{"compound": "CaIn4Sn", "space_group": "Cmcm", "method": "DFT (r2SCAN)", "calculated band gap with spin-orbit coupling [eV]": 0.00}